Computed values

RPBE predicts that schafarzikite (FeSb$_2$O$_4$) (remark: in its own antiferromagnetic order) has a magnetic moment of 0.00 μB per formula unit. DFT-PBEsol gives cubic copper manganese antimonide [F$\bar{4}$3m, no. 216] (remark: not the ground state) a net magnetic moment of 4.23 μB per formula unit. DFT-PBEsol predicts that monoclinic Cu$_2$Ni$_2$TeO$_6$ [C2/m, no. 12] (remark: other calculations of this phase find no net moment) has a total magnetic moment of 3.87 μB/formula unit. DFT (r2SCAN) gives orthorhombic La$_3$Fe$_2$Ga$_9$ [Immm, no. 71] a total magnetic moment of 0.00 μB/formula unit. DFT-PBEsol predicts that CsCl-type NdCd has a net magnetic moment per formula unit of 3.79 μB. optB86b-vdW predicts that ZnCr2O4 [Fd-3m] (remark: in its own antiferromagnetic order) has a magnetic moment of 0.00 μB/formula unit. DFT (r2SCAN) gives monoclinic Th$_3$Ru [C2/m, no. 12] a net magnetic moment of 0.00 μB per formula unit. DFT (r2SCAN) gives orthorhombic UTaN$_2$ [Pnma, no. 62] a net magnetic moment of 0.00 μB per formula unit. DFT-PBE gives monoclinic NaLiNi$_2$O$_4$ [C2/m, no. 12] (remark: other calculations of this phase find no net moment) a net moment of 2.0 μB per formula unit. r²SCAN+rVV10 gives orthorhombic Ge$_2$SeS [Pmc2$_1$, no. 26] a magnetic moment of 0.00 μB per formula unit. DFT (r2SCAN) gives Cu2ZrTe3 [C2/m] a total spin moment per formula unit of 0.00 μB. DFT (r2SCAN) predicts that tetragonal KMn$_2$AsTe [I4mm, no. 107] has a magnetic moment of 0.00 μB/formula unit. DFT (r2SCAN) predicts that MoNiPt6 [C2/m] has a magnetic moment per formula unit of 1.54 μB. hybrid DFT (HSE06) gives Pd5Ni [P-62m] a total spin moment per formula unit of 2.98 μB. vdW-DF3-opt2 predicts that monoclinic Nb$_2$PdTe$_6$ [C2/m, no. 12] has a magnetic moment of 0.00 μB per formula unit. DFT (r2SCAN) gives cubic Ti$_5$O$_8$ [F$\bar{4}$3m, no. 216] (remark: the magnetic order is undecided) a net magnetic moment of 2.97 μB per formula unit.